First-principles data

| Compound | Symmetry | System | Method | Result | measured |
|---|---|---|---|---|---|
| CsKPd | Pnma, #62 | - | PBE | density 3.72 g/cm³; energy above competing phases 55 meV/atom; cohesive energy 1.71 eV/atom | - |
| PtB2S4 | I4/m, #87 | - | r2SCAN | density 4.93 g/cm³; energy above competing phases 26 meV/atom; cohesive energy 4.75 eV/atom | - |
| Eu2HF4 | R-3m, #166 | - | r2SCAN | density 6.33 g/cm³; cohesive energy 4.94 eV/atom | - |
| Na5CaSnSb | P-6m2, #187 | - | r²SCAN+rVV10 | density 2.72 g/cm³; energy above competing phases 28 meV/atom; cohesive energy 2.23 eV/atom | - |
| Pd4Te3 | Pm-3m | - | PBEsol | density 8.62 g/cm³; states at Fermi level 0.67 per eV per atom | - |
| Li3NbO4 | Cmcm, #63 | - | r2SCAN | density 3.15 g/cm³; energy above competing phases 40 meV/atom; cohesive energy 5.40 eV/atom | - |
| Ba2MgB6O12 | P-3m1, #164 | - | r2SCAN | density 3.61 g/cm³; energy above competing phases 95 meV/atom; cohesive energy 6.44 eV/atom | - |
| PON | Fmm2, #42 | - | r²SCAN+rVV10 | density 2.19 g/cm³; cohesive energy 5.02 eV/atom | - |
| Li2GeO3 | Cmc21, #36 | - | r2SCAN | density 3.53 g/cm³; energy above competing phases 5 meV/atom; cohesive energy 4.72 eV/atom | density 3.53 g/cm³ (orthorhombic) |
| NiMnIn2O6 | R3, #146 | - | r²SCAN+U | density 6.68 g/cm³ | - |
| post-perovskite CaPtO3 | - | - | vdW-DF3-opt2 | density 8.22 g/cm³; energy above competing phases -25 meV/atom | - |
| LaGdRh2Sn4 | Amm2, #38 | - | r2SCAN | density 8.34 g/cm³; cohesive energy 4.74 eV/atom; states at Fermi level 0.45 per eV per atom | - |
| BaCu2Te2 | I4/mmm, #139 | without spin polarization | r2SCAN | density 6.66 g/cm³; cohesive energy 3.69 eV/atom | - |
| Co2RhCl6 | Pnnm, #58 | - | r2SCAN | density 3.96 g/cm³; energy above competing phases 94 meV/atom; cohesive energy 3.37 eV/atom | - |
| ZnAs2O3Cl2 | P212121, #19 | - | r²SCAN+D4 | density 3.91 g/cm³ | - |
| Hf2Co2SbAs | P-4m2, #115 | - | r2SCAN | density 10.82 g/cm³; energy above competing phases 33 meV/atom; cohesive energy 5.32 eV/atom | - |
| GdYPb | P63/mmc | - | r2SCAN | density 8.70 g/cm³; energy above competing phases 27 meV/atom; cohesive energy 4.28 eV/atom; states at Fermi level 0.26 per eV per atom | - |
| fluorite-type PtGa2 | Fm-3m | +1% biaxial strain in the (110) plane | PBEsol | density 10.65 g/cm³; mean distance to the nearest neighbour 2.565 Å; shortest distance from Pt to its first shell of neighbours 2.565 Å; longest distance from Pt to its first shell of neighbours 2.573 Å; strain normal to the (110) plane -1.502 % | - |
| La2CTe | R-3m, #166 | - | r2SCAN | density 6.36 g/cm³; cohesive energy 5.41 eV/atom | - |
| V3Ga2B4 | P-6m2, #187 | - | PBE | density 5.75 g/cm³; cohesive energy 5.76 eV/atom; states at Fermi level 0.51 per eV per atom | - |
| YPd2Ga | Pnma | - | r2SCAN | density 8.46 g/cm³; energy above competing phases -16 meV/atom; cohesive energy 4.71 eV/atom; states at Fermi level 0.57 per eV per atom | - |
| PbFCl-type EuOCl | - | - | PBE | density 6.18 g/cm³; energy above competing phases -83 meV/atom; cohesive energy 4.76 eV/atom; states at Fermi level 1.78 per eV per atom | density 6.42 g/cm³ |
| CdSi4P4Cl2 | P312, #149 | - | r²SCAN+rVV10 | density 2.84 g/cm³; energy above competing phases 16 meV/atom; cohesive energy 3.90 eV/atom | - |
| LuNbPd2Sn2 | I-42d, #122 | - | r2SCAN | density 9.35 g/cm³; energy above competing phases -1 meV/atom; cohesive energy 4.91 eV/atom | - |